Simulation summary

Compound	Symmetry	Theory	Remark	Result
Mg₂Sc₂Co	I4/mmm	HISS	-	cell volume V 207.9 Å³; number of formula units Z 2
FeCu3Si8P12	P1	r2SCAN	-	unit cell volume (Z = 1) 429.1 Å³; volume per atom 17.88 Å³
ordered Ge₀.₁₂₅Si₀.₈₇₅	P4̄3m	LDA	-	cell volume V 161.0 Å³; number of atoms in the cell 8
Zr₂TiB₆	P6/mmm	r2SCAN	-	unit cell volume (Z = 1) 87.21 Å³
TiIrRhCd	F4̄3m	r2SCAN	-	cell volume V 245.9 Å³; number of formula units Z 4
rutile-type chromium(IV) oxide	-	LDA	not the ground state	volume of the conventional unit cell 54.23 Å³; number of formula units Z 2
W2MoN3	Immm	MACE-MPA-0 (machine-learned potential)	-	cell volume 127.3 Å³; number of atoms in the cell 12
Li₂SrCd₂	I4/mmm	r²SCAN+rVV10	-	unit-cell volume (Z = 2) 259.6 Å³; volume per atom 25.96 Å³
rock-salt ZrN	Fm-3m	PBEsol	-	unit cell volume (Z = 4) 94.48 Å³
IrCoNiSi₆	I4mm	PBE	-	conventional cell volume 250.4 Å³; number of atoms in the cell 18
Ta₄AgAu	P1	EAM (force field)	doubtful: it relaxed to a cell whose proportions differ from the given one's by over 8%	unit-cell volume 109.9 Å³; number of formula units Z 1
Ir₄As₄TeSe₃	R3	HSE06	-	unit-cell volume (hexagonal axes) 648.6 Å³; number of formula units Z 3